DFT results

According to DFT-r2SCAN, hexagonal NbCu₂ [P6/mmm] has a worst-axis ρ0λ of 31.8 ×10⁻¹⁶ Ω m².
According to DFT-r2SCAN, hexagonal Y₅Al₃ [P6₃/mcm] has a worst-axis ρ0λ of 40.3 ×10⁻¹⁶ Ω m² and a current spin polarization of -8 %.
At the DFT-r2SCAN level, Ca2Pt5Cu2In [P4/mbm] shows a worst-axis ρ0λ of 23.6 ×10⁻¹⁶ Ω m².
According to DFT-r2SCAN, tetragonal CrFe₂Co [P4/mmm] has a worst-axis ρ0λ of 21.4 ×10⁻¹⁶ Ω m² and a current spin polarization of -49 %.
According to DFT-r2SCAN, orthorhombic NiPdGe₂ [Pmc2₁] has a worst-axis ρ0λ of 20.8 ×10⁻¹⁶ Ω m².
According to DFT-r2SCAN, ThNi2 [P6/mmm] has a worst-axis ρ0λ of 9.44 ×10⁻¹⁶ Ω m².
At the DFT-r2SCAN level, monoclinic Sr₃Pd₂P₄ [C2/m] shows a worst-axis ρ0λ of 75.9 ×10⁻¹⁶ Ω m².
According to DFT-r2SCAN, monoclinic Hf₆N₅ [C2/m] has a worst-axis ρ0λ of 19.3 ×10⁻¹⁶ Ω m².
According to DFT-r2SCAN, Sc2Au3Al5 [Cmc21] has a worst-axis ρ0λ of 88.3 ×10⁻¹⁶ Ω m².
At the DFT-r2SCAN level, trigonal Mg₂Pt₃In [P3̄m1] shows a worst-axis ρ0λ of 9.77 ×10⁻¹⁶ Ω m².
At the DFT-r2SCAN level, tetragonal Y₃Ir₂Ag [P4/mmm] shows a worst-axis ρ0λ of 15.9 ×10⁻¹⁶ Ω m².
According to DFT-r2SCAN, orthorhombic HfV₅Mo₆ [Immm] has a worst-axis ρ0λ of 9.22 ×10⁻¹⁶ Ω m².
At the DFT-r2SCAN level, tetragonal Sc₂CoPd [P4/mmm] shows a worst-axis ρ0λ of 14.9 ×10⁻¹⁶ Ω m².
At the DFT-r2SCAN level, monoclinic Ca₂Cu₂Sn₃ [C2/m] shows a worst-axis ρ0λ of 21.7 ×10⁻¹⁶ Ω m².
According to r²SCAN+rVV10, CoVTe4 [P2/m] has a worst-axis ρ0λ of 63.7 ×10⁻¹⁶ Ω m².
According to DFT-r2SCAN, tetragonal PdAu₂Zn₃ [P4/mmm] has a worst-axis ρ0λ of 10.6 ×10⁻¹⁶ Ω m².
At the DFT-r2SCAN level, orthorhombic Mg₃In₁₁ [Immm] shows a worst-axis ρ0λ of 19.1 ×10⁻¹⁶ Ω m².
According to DFT-r2SCAN, tetragonal TiRhPtGa [I4̄m2] has a worst-axis ρ0λ of 61.6 ×10⁻¹⁶ Ω m².
At the DFT-r2SCAN level, tetragonal MnPt₂Cu [P4/mmm] shows a worst-axis ρ0λ of 11.9 ×10⁻¹⁶ Ω m².
According to DFT-r2SCAN, monoclinic Ca₂PdZn [P2₁/m] has a worst-axis ρ0λ of 22.2 ×10⁻¹⁶ Ω m².
According to DFT-r2SCAN, La5Mg2In [I4/mmm] has a worst-axis ρ0λ of 23.9 ×10⁻¹⁶ Ω m².
At the DFT-r2SCAN level, hexagonal CaCu₂Si [P6₃/mmc] shows a worst-axis ρ0λ of 25.9 ×10⁻¹⁶ Ω m².
According to r²SCAN+rVV10, tetragonal ScSbTe [I4/mmm] has a worst-axis ρ0λ of 455 ×10⁻¹⁶ Ω m².
According to DFT-r2SCAN, monoclinic NbW₆Mo₃ [P2₁/m] has a worst-axis ρ0λ of 9.76 ×10⁻¹⁶ Ω m².